Formula  Symmetry  System  Theory  Remark  Result
calcium borophosphate (CaBPO5)  P3121  mobile electrons  r²SCAN with spin–orbit coupling  -  Seebeck coefficient at 300 K (doping 1e+18 per cm³) -411 μV/K; Seebeck coefficient at 300 K (doping 1e+19 per cm³) -220 μV/K; Seebeck coefficient at 300 K (doping 1e+20 per cm³) -72 μV/K
AlMn4Zr5  Pmmm  -  DFT-r2SCAN  -  mean Bader basin volume (Zr) 18.0 Å³; mean Bader basin volume (Mn) 19.5 Å³; mean Bader basin volume (Al) 21.3 Å³
AgAsSe3F6  C2/m  -  r²SCAN+rVV10  -  field gradient Vzz (As) -0.96 ×10²¹ V/m²; field gradient's asymmetry (As) 0.32; quadrupole coupling size (As) 7.25 MHz; highest NQR line (As) 3.69 MHz
fergusonite lutetium orthoniobate  C2/c  Sr at the Lu position, 1-in-4 replacement  r²SCAN+D3(BJ)  -  net spin moment of the cell 1 μB; largest spin moment on one atom 0.118 μB
GaHfPt2  P63/mmc  -0.75% biaxial strain parallel to (11-20)  SCAN+rVV10  -  volume 16.2 Å³ per atom
Bi2OS2  Ibam  sheared by +4.5% between the [100] and [001] axes  DFT-PBEsol  -  energy relative to the unstrained cell 3.029 meV/atom; shear stress 1.069 GPa
Hf2Ni2Sn  P4/mbm  -  DFT-r2SCAN  -  states at Fermi level with spin-orbit coupling 0.37 per eV per atom
Rb2LiAgF6  Fm-3m  -  DFT-r2SCAN  -  field gradient Vzz (Rb) -0.005 ×10²¹ V/m²; field gradient's asymmetry (Rb) 0.00; quadrupole coupling size (Rb) 0.017 MHz; highest NQR line (Rb) 0.008 MHz; field gradient Vzz (Li) 0.00 ×10²¹ V/m²; field gradient Vzz (Ag) 0.014 ×10²¹ V/m²
Ca0.6Al0.4 glass  -  -  DFT-r2SCAN  a learned potential made the glass; this method failed its lab check  total thermal conductivity (600 K) 6.85 W/(m K)
C2CuN7Sr6  P21/c  -  r²SCAN with spin–orbit coupling  The undoped crystal's own electrons and holes change the coefficient by 10 μV/K or more up to 10¹⁸ per cm³ at 900 K, and the second set's often at heavier doping and lower temperature too. Those values hang on the gap, and on giving electrons and holes the same relaxation time. r2SCAN usually makes a gap too narrow. HSE06 gives these bands a gap of 2.31 eV; The holes are so heavy that they may hop rather than move in bands, which the calculation assumes  undoped carriers of each sign (900 K) 6.2e+16 per cm³
LiBaAlF6  P21/c  -  DFT-r2SCAN  -  field gradient Vzz (Li) 0.085 ×10²¹ V/m²; field gradient's asymmetry (Li) 0.42; quadrupole coupling size (Li) 0.082 MHz; highest NQR line (Li) 0.042 MHz; field gradient Vzz (Ba) 9.22 ×10²¹ V/m²; field gradient's asymmetry (Ba) 0.80
Cr2Te4Zn  Fd-3m  neutral missing Zn atom, supercell size: 28 atoms  PBEsol+DMFT  -  largest lasting moment of a d shell in the paramagnet 3.391 μB; largest instantaneous moment of a d shell 3.599 μB
CsAsTeO6  P312  -  DFT-r2SCAN  -  formation energy -1.40 eV per atom
CsLiS2Sn  C2/m  -  DFT-HSE06  -  calculated least direct gap 2.30 eV; calculated band gap with spin-orbit coupling 2.05 eV; calculated least direct gap with spin-orbit coupling 2.28 eV
CeO5V2(011) surface  Cmcm  -  DFT-r2SCAN  -  surface energy 0.79 J/m²
Li2Ti6O13  C2/m  interstitial O  r²SCAN with HSE06 band edges  -  zero phonon line (electron capture at charge +1) 3.04 eV; relaxation energy (electron capture at charge +1) 1.72 eV; mean phonon energy (electron capture at charge +1) 72 meV; lower bound on the Huang Rhys factor (electron capture at charge +1) 23.8; classical barrier to nonradiative capture (electron capture at charge +1) 0.25 eV; emission peak if radiative (electron capture at charge +1) 1.32 eV
GaO6PtTa  P42nm  for T = 600 K  DFT-r2SCAN  -  frequency below which heat is carried (50%) 67 cm-1; frequency below which heat is carried (90%) 183 cm-1
cubic Na3Sb  Fm-3m  -  r²SCAN with spin–orbit coupling  The undoped crystal's own electrons and holes change the coefficient by 10 μV/K or more up to 10¹⁸ per cm³ at 900 K, and the second set's often at heavier doping and lower temperature too. Those values hang on the gap, and on giving electrons and holes the same relaxation time. r2SCAN usually makes a gap too narrow. HSE06 gives these bands a gap of 0.96 eV  undoped Seebeck coefficient (600 K) -585 μV/K; undoped Seebeck coefficient (900 K) -408 μV/K
Heusler AlCu2Ti  -  -  DFT-PBEsol  without LO-TO splitting  highest zone-center phonon 294 cm⁻¹
AlCa2Ir2  C2/c  -  DFT-r2SCAN  -  plasma frequency 2.72 eV; rms Fermi velocity 3.61 ×10⁵ m/s; resistivity times mean free path 25.5 ×10⁻¹⁶ Ω m²; lowest plasma frequency 2.46 eV; highest plasma frequency 2.98 eV; resistivity times mean free path along best axis 23.3 ×10⁻¹⁶ Ω m²
Ge4LaNi2Sr  Amm2  -  DFT-r2SCAN  -  absorption of a small sphere in water (400 to 700 nm) 17 μm²/μm³; absorption of a small sphere in water (700 to 1350 nm) 8.4 μm²/μm³
CuEr3S7Sn  P63  -  DFT-r2SCAN  -  electronic permittivity 7.15; ionic permittivity 8.48; refractive index 2.67; birefringence 0.006; reflectance below the gap 0.208; electronic polarisability 40.2 Å³ per formula unit
CrFeGeV  F-43m  -  DFT-r2SCAN  -  interband ε2 (3 eV) 34; interband ε2 (5 eV) 11
Pd12TiY3  Im-3m  -  DFT-r2SCAN  -  formation energy -0.82 eV per atom
O12Sr4Ti3V  I4/mmm  -  r²SCAN+U  -  electron mass (in the ab plane) 0.95 m_e; electron mass (along c) 1.3 m_e
amorphous Sn0.74Zn0.17Ge0.09O1.83  -  -  r²SCAN+rVV10  a learned potential made the glass  Cahill-Pohl minimum thermal conductivity at 300 K 0.92 W/(m K); Cahill-Pohl minimum thermal conductivity at high temperature 1.0 W/(m K); longitudinal speed of sound 4.97 km/s; transverse speed of sound 2.52 km/s
AuGaMg  Pnma  -  DFT-r2SCAN  -  states at Fermi level with spin-orbit coupling 0.30 per eV per atom
Br3HgU  R-3  -  r²SCAN+rVV10  -  energy above hull 147 meV/atom; cohesive energy 3.51 eV/atom; density 6.17 g/cm³; formation energy with spin-orbit coupling -1.222 eV/atom
RbRu2(P2O7)2  P-1  -  DFT-r2SCAN  -  electrons per atom (filled shells, O 2p) 4.8; band centre from the valence band top (filled shells, O 2p) -5.08 eV
F8LiNaY2  Cmcm  mobile electrons  HSE06 with spin–orbit coupling  -  Seebeck coefficient at 300 K (doping 1e+18 per cm³) -433 μV/K; Seebeck coefficient at 300 K (doping 1e+19 per cm³) -240 μV/K; Seebeck coefficient at 300 K (doping 1e+20 per cm³) -84 μV/K
Nb5Ge3B  P63/mcm  -  DFT-r2SCAN  -  interband ε2 (0.5 eV) 72; interband ε2 (0.75 eV) 60; interband ε2 (1 eV) 43; interband ε2 (1.25 eV) 31; interband ε2 (1.5 eV) 25; interband ε2 (2 eV) 22
CrPd6Zn  P4/mmm  -  DFT-r2SCAN  -  nearest neighbours (Cr–Pd) 2.74 Å; nearest neighbours (Pd–Pd) 2.74 Å; nearest neighbours (Pd–Zn) 2.74 Å